Task: estimate the hybrid DFT (HSE06) result for CeAgOS [P4/nmm].
Answer: largest on-site spin moment 0.951 Bohr magnetons

Task: estimate the r2SCAN+rVV10 result for ordered Ge0.5Si0.5As [R3m, No. 160].
Answer: ΔHf -0.05 eV/atom

Q: What does DFT (r2SCAN) give for MgAu3 [Cmcm, No. 63]?
A: The calculated band gap is 0.00 eV.

Q: What does DFT (r2SCAN) give for Y2PdAl [P4/mmm, No. 123]?
A: The principal component of the electric field gradient at the aluminum site is -0.57 ×10²¹ V/m², the (Vxx − Vyy)/Vzz at the Al site is 0.00, the Al quadrupolar coupling magnitude is 2.04 MHz and the highest-frequency Al NQR line is 0.611 MHz.

Q: What does DFT (r2SCAN) give for FrClO4 [Pnma, No. 62]?
A: The ΔHf is -0.72 eV/atom.

Task: estimate the r2SCAN with HSE06 band edges result for S on As's site in TaRuAs [F-43m] (in the growth that favours it most).
Answer: formation energy in the +1 charge state with the Fermi level at the valence band maximum 1.07 eV and formation energy in the 0 charge state with the Fermi level at the valence band maximum 2.39 eV

Task: estimate the DFT (r2SCAN) result for Be4CdTe5 [I-4m2, No. 119] (-1.6% strain applied along the [001] axis).
Answer: atomic volume 24.7 Å³/atom

Task: estimate the HSEsol result for Mn3Ga2Si [Cmmm, No. 65].
Answer: magnetic moment 1.87 μ_B/atom

Q: What does r2SCAN+D4 give for PtAu4H [R-3m, No. 166]?
A: The ωp,min over all directions is 3.79 eV, the largest principal value of the plasma frequency tensor is 8.41 eV, the a-axis plasma frequency is 8.41 eV, the plasma frequency along the b axis is 8.41 eV, the ωp,c is 3.79 eV and the root-mean-square band velocity at EF is 10.56 10⁵ m/s.

Q: What does hybrid DFT (HSE06) give for C8H8FNO [Cc, No. 9]?
A: The calculated band gap is 4.02 eV.

Q: What does rVV10 give for ordered Hf0.6Zr0.4S1.2Se0.8 [P3m1, No. 156] (under 2 GPa pressure) (remark: doubtful: the gap is so narrow that the bands may be crossed or inverted)?
A: The calculated band gap is 0.11 eV.

Q: What does optB88-vdW give for Mg2PtPd [P4/mmm, No. 123]?
A: The ΔHf is -0.87 eV/atom.